Calculated properties

Formula & Space group & Method & Result \\
\hline
YGe2 & C2/m & DFT-r2SCAN & unit cell volume (Z = 4) 262.7 Å³ \\
Ge5C3 & P-43m & SCAN & unit cell volume (8 atoms) 115.4 Å³ \\